DFT results

Compound & Symmetry & Case & Functional & Result \\
\hline
Ti4CoCu8Al3 & P4/mmm & at 8 GPa & PBEsol+DMFT & Sommerfeld coefficient γ 56.74 mJ/(mol K²) \\
Cd$_{4}$Ge$_{2}$O$_{7}$(O$_{3}$) & Imm2 & - & r2SCAN, harmonic, at constant volume & C$_{v}$ (r2SCAN, harmonic, T = 298 K) 307 J/(mol K) \\